compound	space group	system	functional	elastic constant C33 [GPa]	elastic constant C44 [GPa]	Poisson's ratio (Hill average)	longitudinal speed of sound in a polycrystal [km/s]	transverse speed of sound in a polycrystal [km/s]	elastic Debye temperature [K]
BeZn4Te5	I-4	on the lattice of BeCd4Te5	PBEsol	46.18	25.37	0.143	3.283	2.119	219.7